Computed values

## Hg2CdO2(SeO4) (P-1)
r2SCAN shifted to the HSE06 gap results
refractive index n for 589 nm light polarised at 26° to the c axis: 1.91
refractive index n for 589 nm light polarised nearly perpendicular to (010): 2.00
real part of the refractive index at 589 nm with the electric field 4° off the a axis: 2.10

## a-Y0.57Zr0.43O1.715
r2SCAN with HSE06's shift results
remark: a learned potential made the glass
computed E_Tauc: 5.306 eV
index of refraction at 633 nm: 2.068

## BiCu2O2(AsO4) (Pnma)
r²SCAN results
elastic stiffness constant C44: 29.2 GPa
elastic stiffness constant C55: 44.6 GPa
elastic stiffness constant C66: 33.2 GPa

## Au2Se (P4/nmm), at a temperature of 300 K
r2SCAN+rVV10 results
frequency below which phonons contribute 50% of κL: 29 1/cm
frequency below which phonons contribute 90% of κL: 88 1/cm

## Ni7Zn (Fm-3m)
r²SCAN results
density of states N(E) averaged over approximately EF ± 0.2 eV: 0.988 states/eV per atom
spin polarization P close to the Fermi level: -67.40 %
largest on-site spin moment: 0.751 μB

## Ni4Pt4Cu (I4/mmm), biaxially strained by -3% in the (110) plane
GGA-PBEsol results
net magnetic moment μ: 0.39 μ_B/atom

## InGa2Sn3 (Pn-3m)
r²SCAN results
formation enthalpy: 0.16 eV per atom

## K5SnAs3 (P21/c)
r2SCAN+rVV10 results
mean energy of the filled arsenic 4s states measured from the valence band edge: -9.30 eV
As 4p orbital occupancy per atom: 4.4
mean energy of the filled arsenic 4p states measured from the valence band edge: -0.99 eV

## Cs2Rb3KH6 (C2/m)
r2SCAN+rVV10 results
nearest-neighbour Rb–H distance: 2.91 Å
nearest-neighbour K–H distance: 2.93 Å
nearest-neighbour Cs–H distance: 3.07 Å

## Pnma Pt2Ge3(001) on R-3m LaCuO2(01-12)
r2SCAN+rVV10 results
remark: this method failed a lab check: work of separation
work of interfacial separation: 1.01 J/m^2

## NiPt3 (P-6m2)
r²SCAN results
⟨V_Bader⟩(Ni): 10.3 Å³
⟨V_Bader⟩(Pt): 15.8 Å³

## C16H12CoN2O6 (P2_1/c)
r2SCAN+rVV10 shifted to the HSE06 gap results
long-wavelength refractive index: 1.74
clamped-ion dielectric permittivity ε(∞): 3.04
index of refraction at 589 nm: 1.78
birefringence Δn at long wavelengths: 0.470
birefringence at 589 nm: 0.516
Abbe number: 28

## RbCrSnO4 (Pm)
r2SCAN+U results
electron band mass: 0.49 m₀

## Mn2Fe4Al3In3 (I4/mmm)
GGA-PBEsol results
remark: doubtful: it relaxed to a cell whose proportions differ from the given one's by over 8%
lowest optical phonon frequency at Γ (imaginary shown as negative): 45.36 1/cm

## YPd2Al5 (Immm)
r²SCAN results
mean atoms-in-molecules (AIM) charge on Y: 1.73 e
mean atoms-in-molecules (AIM) charge on Pd: -3.65 e
mean atoms-in-molecules (AIM) charge on Al: 1.12 e

## TaMo6Cr (Cmmm)
SevenNet-0 (machine-learned potential) results
lowest optical phonon frequency at Γ (imaginary shown as negative): 89.41 1/cm

## TiVCP (P-6m2)
r²SCAN results
shear modulus: 153 GPa
Young's modulus E: 372 GPa
Poisson's ratio σ: 0.21
theoretical density: 5.01 g/cm3
bulk modulus of elasticity: 216 GPa
universal anisotropy index A^U: 0.33

## La2Sc3In4 (P2_1/c)
r²SCAN results
resistivity–mean free path product along the worst axis: 83.9 ×10⁻¹⁶ Ω m²

## CuMg14AlO16 (Pmmm)
r²SCAN results
theoretical density: 3.84 g/cm3
decomposition energy (negative if stable): 55 meV per atom
cohesive energy per atom: 5.24 eV per atom

## USnTe4 (Cmc2_1)
r2SCAN+rVV10 results
⟨V_Bader⟩(U): 22.0 Å³
⟨V_Bader⟩(Sn): 26.6 Å³
⟨V_Bader⟩(Te): 36.9 Å³

## Sr3Ga4O9 (P-1), Li on the Sr site (Li_Sr), site multiplicity 2, Wyckoff letter i, coordinates 0.06, 0.05, 0.19
DD-RSH-CAM results
(+1/0) CTL above the VBM: 1.87 eV
donor ionization energy (+1/0): 4.88 eV
acceptor ionization energy (0/-1): 3.02 eV
(0/-1) CTL below the CBM: 3.73 eV

## hexagonal gallium nitride, Be–Ge complex (Be_Ga–Ge_Ga)
HSE06 results
pair binding energy (positive = bound) for p-type limit, EF = Ev: 0.09 eV
pair binding energy (positive = bound) for EF = Ev + Eg/2: 0.50 eV
pair binding energy (positive = bound) for n-type limit, EF = Ec: 0.50 eV
pair binding energy (positive = bound) for neutral defects: 3.29 eV

## Zr6CoBi2 (P-62m)
the RPA on formation and cohesion (on r2SCAN's orbitals) results
remark: from hcp Zr and ferromagnetic hcp Co
RPA-calculated E_form: -0.44 eV per atom

## Th3Au2Si4 (C2/m)
r²SCAN results
computed energy band gap: 0.00 eV